DFT results

Formula & Space group & Theory & Remark & Result \\
\hline
Ni$_7$Au & #225 & DFT (PBEsol) & doubtful & magnetic moment 3.96 μB/formula unit \\
Mn$_2$FeS$_3$ & #129 & r2SCAN meta-GGA & - & magnetic moment per formula unit 0.00 μB \\
LaNi$_{12}$B$_6$ & #36 & r²SCANh & - & net magnetic moment 0.31 μB/formula unit \\
K2Eu(CO3)2 & R-3m & r2SCAN meta-GGA & - & net moment 7.00 μB/formula unit \\
HfSeS & #160 & r²SCAN+D4 & - & total magnetic moment 0.00 μB per formula unit \\
Cs$_2$GeSbS$_4$I & #4 & r²SCAN+rVV10 & - & total spin moment 0.00 μB per formula unit \\
Na$_8$CaIn$_6$TiS$_{16}$ & #10 & HSE06 hybrid DFT & - & total magnetic moment 0.00 μB per formula unit \\
EuAl$_2$Ge$_2$ & #164 & r²SCAN+rVV10 & the magnetic order is undecided & net moment per formula unit 6.94 μB \\